{"formula": "PdSrP₂", "sg": "Cmcm, no. 63", "xc": "r2SCAN", "energy above the ground-state hull [meV atom⁻¹]": 69, "atomization energy per atom [eV/atom]": 4.04, "electronic DOS g(EF) [per eV per atom]": 0.30, "bare Sommerfeld coefficient [mJ/(mol K²)]": 2.84, "calculated density [g/cc]": 5.40}
{"formula": "La3P2S", "sg": "Immm", "xc": "r²SCAN+rVV10", "energy above the ground-state hull [meV atom⁻¹]": 0.0, "atomization energy per atom [eV/atom]": 5.90, "electronic DOS g(EF) [per eV per atom]": 0.28, "bare Sommerfeld coefficient [mJ/(mol K²)]": 4.02, "calculated density [g/cc]": 5.27}
{"formula": "Pd5Ge", "sg": "C2/m", "xc": "r2SCAN", "energy above the ground-state hull [meV atom⁻¹]": 38, "atomization energy per atom [eV/atom]": 4.34, "electronic DOS g(EF) [per eV per atom]": 0.54, "bare Sommerfeld coefficient [mJ/(mol K²)]": 7.68, "calculated density [g/cc]": 11.21}
{"formula": "Ni₂CoTi₃", "sg": "P4/mmm, no. 123", "xc": "r2SCAN", "energy above the ground-state hull [meV atom⁻¹]": 47, "atomization energy per atom [eV/atom]": 5.04, "electronic DOS g(EF) [per eV per atom]": 0.86, "bare Sommerfeld coefficient [mJ/(mol K²)]": 12.18, "calculated density [g/cc]": 6.61}
{"formula": "AlPt₄Si", "sg": "P4/mmm, no. 123", "xc": "r2SCAN", "energy above the ground-state hull [meV atom⁻¹]": 0.0, "atomization energy per atom [eV/atom]": 6.02, "electronic DOS g(EF) [per eV per atom]": 0.14, "bare Sommerfeld coefficient [mJ/(mol K²)]": 1.92, "calculated density [g/cc]": 14.78, "ΔEf with SOC [eV/atom]": -0.821}
{"formula": "TiMg₁₄Ca", "sg": "P-6m2, no. 187", "xc": "r2SCAN", "energy above the ground-state hull [meV atom⁻¹]": 82, "atomization energy per atom [eV/atom]": 1.86, "electronic DOS g(EF) [per eV per atom]": 0.52, "bare Sommerfeld coefficient [mJ/(mol K²)]": 19.7, "calculated density [g/cc]": 1.91}
{"formula": "Pd₄MgSr₂P₃", "sg": "P-4m2, no. 115", "xc": "r2SCAN", "energy above the ground-state hull [meV atom⁻¹]": 109, "atomization energy per atom [eV/atom]": 4.04, "electronic DOS g(EF) [per eV per atom]": 0.48, "bare Sommerfeld coefficient [mJ/(mol K²)]": 11.2, "calculated density [g/cc]": 6.43}
{"formula": "Sn₆Ag₃Li₁₇", "sg": "P31m, no. 157", "xc": "r2SCAN", "energy above the ground-state hull [meV atom⁻¹]": 13, "atomization energy per atom [eV/atom]": 2.50, "electronic DOS g(EF) [per eV per atom]": 0.25, "bare Sommerfeld coefficient [mJ/(mol K²)]": 15.6, "calculated density [g/cc]": 4.02, "ΔEf with SOC [eV/atom]": -0.383}
{"formula": "SnGe₂Te₃", "sg": "Immm, no. 71", "xc": "r²SCAN+rVV10", "energy above the ground-state hull [meV atom⁻¹]": 47, "atomization energy per atom [eV/atom]": 3.28, "electronic DOS g(EF) [per eV per atom]": 0.006, "bare Sommerfeld coefficient [mJ/(mol K²)]": 0.084, "calculated density [g/cc]": 6.38, "ΔEf with SOC [eV/atom]": -0.084}
{"formula": "MoTa₃", "sg": "Pmma, no. 51", "xc": "r2SCAN", "energy above the ground-state hull [meV atom⁻¹]": 17, "atomization energy per atom [eV/atom]": 7.48, "electronic DOS g(EF) [per eV per atom]": 0.86, "bare Sommerfeld coefficient [mJ/(mol K²)]": 8.12, "calculated density [g/cc]": 15.28, "ΔEf with SOC [eV/atom]": -0.112}
{"formula": "In₇AgBa₂", "sg": "P-4m2, no. 115", "xc": "r2SCAN", "energy above the ground-state hull [meV atom⁻¹]": 13, "atomization energy per atom [eV/atom]": 2.85, "electronic DOS g(EF) [per eV per atom]": 0.31, "bare Sommerfeld coefficient [mJ/(mol K²)]": 7.2, "calculated density [g/cc]": 6.71}
{"formula": "MgZrTa", "sg": "Cmme", "xc": "r2SCAN", "energy above the ground-state hull [meV atom⁻¹]": 78, "atomization energy per atom [eV/atom]": 5.06, "electronic DOS g(EF) [per eV per atom]": 0.92, "bare Sommerfeld coefficient [mJ/(mol K²)]": 6.51, "calculated density [g/cc]": 7.86, "ΔEf with SOC [eV/atom]": 0.057}